Calculated properties

Compound; Space group; System; Functional; Remark; Result
interface of ZnSTe (Te fraction 0.5) with InAlP (In fraction 0.625), strained to In₀.₉₅Ga₀.₀₅P (110); -; -; HSE06 with spin–orbit coupling; this method failed a lab check: barrier for electrons; conduction band discontinuity ΔEc (positive if higher in In₀.₆₂₅Al₀.₃₇₅P) -0.139 eV
LiNb3O8; Cm; -; HSE06; -; "high-frequency dielectric constant ε∞ 4.20; optical refractive index 2.05; birefringence magnitude 0.128; sub-gap reflectivity R 0.118; optical polarizability 19.7 Å³ per formula unit"
SrRh2GeSi; I4mm; -; r2SCAN; -; "elastic shear modulus 65.7 GPa; E-modulus 159 GPa; Poisson ratio (ν) 0.21; mass density 7.07 g/cm3; incompressibility K 81.0 GPa; universal elastic anisotropy index 0.98"
MnAuPaO6; P42nm; -; r2SCAN+U; -; splitting between the top valence band and the next same-spin band 0.00 eV
Pt2AuS4; P2/m; -; r2SCAN; -; "average phonon frequency of the Pt atoms 143 1/cm; average phonon frequency of the Au atoms 56 1/cm; average phonon frequency of the S atoms 300 1/cm"
Mg₃CdO₄; Pmn2₁; -; r2SCAN; -; "maximum phonon frequency 679 1/cm; frequency of the highest longitudinal optical (LO) mode at the Γ point 679 1/cm; mean vibrational frequency 368 1/cm; ΘD from the first moment of the phonon DOS 705 K; widest gap in the phonon density of states 21 1/cm; phonon zero-point energy EZP 68.4 meV atom⁻¹"
orthorhombic perovskite barium titanate; -; Hᵢ; HSE06; "further charges may be stable; By its imaginary polar vibration the perfect crystal would distort at 0 K, and these numbers are for the undistorted form"; "ZPL position for hole capture by a center of charge 0 3.33 eV; Franck–Condon shift for hole capture at charge 0 1.05 eV; ⟨ħω⟩ (h⁺ capture, initial q = 0) 82 meV; Huang–Rhys factor S (lower bound, hole capture, q = 0) 12.8; classical energy barrier for hole capture by multiphonon emission at charge 0 1.24 eV; luminescence band maximum for radiative capture of a hole by the defect with charge 0 2.28 eV"
Ba₃Bi₂MgO₉; P3̄m1; -; r2SCAN with spin–orbit coupling; The undoped crystal's own electrons and holes change the coefficient by 10 μV/K or more up to 10²¹ per cm³ at 300 K, up to 10²¹ at 600 K and up to 10²¹ at 900 K, and the second set's often at heavier doping and lower temperature too. Those values, of which some even have their sign reversed, hang on the overlap, and on giving electrons and holes the same relaxation time. r2SCAN can close a real gap. HSE06 gives these bands a gap of 0.74 eV; "S_undoped(300 K) -24 μV/K; S_undoped(600 K) -40 μV/K; S_undoped(900 K) -50 μV/K"
ScSnTaO₆; P4₂nm; -; HSE06; -; calculated band gap 4.23 eV
Sc₄Ru₂PdCu; R3̄m; -; r2SCAN; -; "C_abs/V of a small sphere in water (400–700 nm) 20 μm²/μm³; C_abs/V of a small sphere in water (700–1350 nm) 4.8 μm²/μm³"
MgMn3Te4; P-4m2; -; r2SCAN+rVV10 and PBEsol+U; -; "vibrational frequency with the highest IR intensity 189 1/cm; IR intensity of the most intense mode 503 km/mol; total infrared intensity 1349 km/mol; highest LO frequency of the IR-active modes 296 1/cm"
Bi2MoO6; Pca21; (100) surface, ending in O (out of 3 O) over 2 O (out of 3 O) and O; r2SCAN; -; outward relaxation of surface O atoms relative to the slab center -0.23 angstrom
ε-silver vanadium oxide; -; C_O, site multiplicity 4, Wyckoff letter i, coordinates 0.32, 0, 0.36; r2SCAN with HSE06 band edges; further charges may be stable; "ZPL position for hole capture by a center of charge +3 1.09 eV; Franck–Condon shift for hole capture at charge +3 0.77 eV; ⟨ħω⟩ (h⁺ capture, initial q = +3) 77 meV; classical energy barrier for hole capture by multiphonon emission at charge +3 0.03 eV"
Be₂C(111) covered by Na₂S(111); -; -; r2SCAN+rVV10; -; "separation work 0.335 J m⁻²; shortest distance across the interface 2.33 angstrom; interface dipole Δ -1.37 eV"
SrSnN₂; I4̄2d; -; r2SCAN; -; low-frequency dielectric constant 14.9
YBi(BO₃)₂; R3̄; positive charge carriers (holes); r2SCAN with spin–orbit coupling; -; "Seebeck coefficient (1e+18 cm⁻³ doping, 600 K) 807 μV/K; Seebeck coefficient (1e+19 cm⁻³ doping, 600 K) 608 μV/K; Seebeck coefficient (1e+20 cm⁻³ doping, 600 K) 410 μV/K; Seebeck coefficient (1e+21 cm⁻³ doping, 600 K) 213 μV/K"